{"compound": "magnesium zirconate", "space_group": "#161", "method": "r2SCAN", "depth of the self-trapped electron's level [eV]": 1.32, "electron self-trapping energy [eV]": 0.45, "self-trapping energy of an electron on a metal or metalloid [eV]": 0.45}